We ran r2SCAN meta-GGA on Cu2NiGe [P-3m1, trigonal] and found that its unit cell volume is 142.8 Å³, its number of formula units Z is 3 and its volume per atom is 11.90 Å³. We ran PET-MAD-S 1.6 (machine-learned potential) on MgRuGa [Amm2, orthorhombic] and found that its unit cell volume is 176.9 Å³, its number of atoms in the cell is 12 and its volume per atom is 14.74 Å³. We ran r2SCAN meta-GGA on Ti2SiN [R-3m, rhombohedral] and found that its unit cell volume (hexagonal axes) is 150.1 Å³ and its number of formula units Z is 3. We ran SevenNet-l3i5 (machine-learned potential) on FePt8 [I4/mmm, tetragonal] and found that its unit cell volume (18 atoms) is 270.1 Å³. When SnSiGe2 [C2/m, monoclinic] is calculated with vdW-DF3-opt1, the unit cell volume is 393.6 Å³ and the number of formula units Z is 4. We ran rVV10 on Hf3SnSe6Te2 [P2/m, monoclinic] and found that its unit cell volume is 339.2 Å³, its number of formula units Z is 1 and its volume per atom is 28.26 Å³. We ran PET-OMat-S (machine-learned potential) on HfAuAl [F-43m, cubic] and found that its unit cell volume (Z = 4) is 247.9 Å³. We ran OFR2 on HfNbMo2 [P4/mmm, tetragonal] and found that its unit cell volume is 68.35 Å³, its number of formula units Z is 1 and its volume per atom is 17.09 Å³. When Au2AgGa [P4/mmm] is calculated with r2SCAN meta-GGA, the unit cell volume is 69.50 Å³ and the number of formula units Z is 1. We ran r2SCAN meta-GGA on LaPd6Al4 [P-6m2, hexagonal] and found that its unit cell volume is 182.2 Å³, its number of formula units Z is 1 and its volume per atom is 16.56 Å³. When HfIr2 [I4_1/amd, tetragonal] is calculated with r2SCAN meta-GGA, the unit cell volume (Z = 8) is 383.0 Å³. When Sr3Ca3SnS8 [R-3m] is calculated with r²SCAN+rVV10, the unit cell volume (hexagonal axes, 45 atoms) is 1169 Å³ and the volume per atom is 25.98 Å³. We ran r²SCAN+rVV10 on Ac6MnGe2S14 [P3, trigonal] and found that its unit cell volume (Z = 1) is 583.1 Å³ and its volume per atom is 25.35 Å³. We ran r²SCAN+rVV10 on Hf2ZrCo3Zn3In3 [Imm2] and found that its unit cell volume is 378.5 Å³ and its number of formula units Z is 2. When Ta2Mo2TiC5 [I4/mmm, tetragonal] is calculated with r2SCAN meta-GGA, the unit cell volume is 213.2 Å³ and the number of formula units Z is 2. When LiI (lithium iodide) [P6_3/mmc, hexagonal] is calculated with PBEsol+D3(BJ), the unit cell volume is 96.38 Å³ and the number of formula units Z is 2. We ran r2SCAN meta-GGA on ScPtP [P2_1/m, monoclinic] and found that its unit cell volume (Z = 6) is 283.3 Å³ and its volume per atom is 15.74 Å³. We ran r²SCAN+rVV10 on Cs2IrCl2F4 [I4/mmm, tetragonal] and found that its unit cell volume (Z = 2) is 397.1 Å³. When RbAg3Te2 [C2/m] is calculated with HSE06+D3, the unit cell volume is 638.4 Å³, the number of formula units Z is 4 and the volume per atom is 26.60 Å³. We ran vdW-DF3-opt2 on Rh7Ag [Fm-3m, cubic] and found that its unit cell volume is 454.0 Å³ and its number of formula units Z is 4. When LaPt [Cmcm, orthorhombic] is calculated with DFT (PBEsol), the unit cell volume (Z = 4) is 194.5 Å³. We ran r2SCAN meta-GGA on SrScCoRuAg [P1, triclinic] and found that its unit cell volume is 1721 Å³ and its number of atoms in the cell is 80. When LaVSb3 [Pbcm, orthorhombic] is calculated with r²SCAN+rVV10, the unit cell volume is 517.4 Å³, the number of atoms in the cell is 20 and the volume per atom is 25.87 Å³. When LiCu2O2 [Pnma] is calculated with r2SCAN meta-GGA, the unit cell volume (Z = 4) is 200.0 Å³ and the volume per atom is 10.00 Å³.